DFT results

Calculations on tetragonal AlPt₂SrGe [P4/nmm] with DFT (r2SCAN) yield a shear modulus G of 25.9 GPa, an E of 71.7 GPa, a Poisson ratio (ν) of 0.39, a crystal density of 9.77 g/cc, a bulk modulus of 105 GPa and a universal elastic anisotropy index of 4.0.

Calculations on Na4AgAt5 [R-3m] with r2SCAN+rVV10 yield a conduction-band density-of-states effective mass of 0.20 m_e, a N_c at room temperature of 2.3e+18 cm⁻³, an E_CB2 − E_CB1 of 1.03 eV, a hole effective mass m_h* of 1.9 m_e, a density-of-states mass m_d* for holes of 3.9 m_e and an effective valence band density of states (300 K) of 1.9e+20 cm⁻³.

Calculations on orthorhombic GaRu₅Y₆ [Immm] with DFT (r2SCAN) yield an absorption cross section per particle volume (C_abs/V) for a small sphere immersed in water, 400 to 700 nm of 19 μm²/μm³ and an absorption cross section per particle volume (C_abs/V) for a small sphere immersed in water, 700 to 1350 nm of 5.6 μm²/μm³.

With DFT (r2SCAN), we obtain for La2Pd6Sb [C2/m] (remark: metallic, and in good metals electrons carry most of the heat) a ratio of bulk to shear moduli (K/G) of 4.10, a longitudinal sound velocity of 4.01 km/s, a speed of sound (transverse waves) of 1.72 km/s, a v_m of 1.94 km/s, a T_Debye of 213 K and a theoretical minimum κ_L of 0.56 W/m-K.

Calculations on cubic AlIr₂Mg [Fm-3m] with DFT (r2SCAN) yield a mean Bader atomic volume of magnesium of 4.5 Å³, a mean Bader atomic volume of iridium of 23.2 Å³ and a mean Bader atomic volume of aluminum of 4.6 Å³.

Calculations on a-Zn₀.₆₄Sn₀.₃₁In₀.₀₅Ox with r2SCAN+rVV10 (remark: a learned potential made the glass; this method failed its lab check; its conductivities tend to be low) yield a k_AF (T = 600 K) of 0.894 W/m-K.

With r2SCAN+rVV10, we obtain for monoclinic C₁₂H₄F₆ [C2/c] a convex hull distance ΔE_hull of 293 meV/atom, a cohesive energy of 5.42 eV/atom and a crystal density of 1.95 g/cc.

Calculations on SrHBr(001)/K₂Pt(110) with r2SCAN+rVV10 yield a work of separation of 0.311 J m⁻², a shortest interfacial contact distance of 3.15 Å and an interface dipole potential step ΔV of 0.846 eV.

With MVS, we obtain for trigonal ZnMg₂S₂Te [P3m1] a theoretical lowest direct band-gap energy E_dir of 1.522 eV.

Calculations on orthorhombic GaCo₂Ca [Pmma] with DFT (r2SCAN) yield a magnetisation μ_0M of 0.56 T and a spin polarization at the Fermi level of -14 %.

With r2SCAN+rVV10, we obtain for triclinic C₂₀H₃₀Li₂N₂O₁₂ [P-1] a magnitude of C_Q(N) of 4.38 MHz and a highest-frequency N NQR line of 3.69 MHz.

With DFT (r2SCAN), we obtain for La3Ni2Rh4 [P-1] a ρλ along the worst axis of 26.5 ×10⁻¹⁶ Ω m².

Calculations on an interstitial H atom in tetragonal TaGaSr₂O₆ [I4/m] with r2SCAN with HSE06 band edges (remark: further charges may be stable) yield a (-1/+1) transition level above the valence band of 3.97 eV and a (-1/+1) transition level below the conduction band of 1.69 eV.

With DFT (r2SCAN), we obtain for MoPt2-type Pt₂W a ρλ along the worst axis of 19.3 ×10⁻¹⁶ Ω m².

Calculations on electrons in the conduction band of orthorhombic AuCa₂N [Cmcm] with r2SCAN + spin-orbit coupling (remark: The undoped crystal's own electrons and holes change the coefficient by 10 μV/K or more up to 10²⁰ per cm³ at 300 K, up to 10²⁰ at 600 K and up to 10²¹ at 900 K, and the second set's often at heavier doping and lower temperature too. Those values, of which some even have their sign reversed, hang on the overlap, and on giving electrons and holes the same relaxation time. r2SCAN can close a real gap. HSE06 gives these bands no gap) yield a maximum S²σ/τ at room temperature of 17 ×10¹⁰ W/(m K² s), a maximum S²σ/τ at 600 K of 31 ×10¹⁰ W/(m K² s) and a maximum S²σ/τ at 900 K of 34 ×10¹⁰ W/(m K² s).

Calculations on tetragonal GaVIr₂ [P4/mmm] with DFT (r2SCAN) yield a compression modulus of 261 GPa.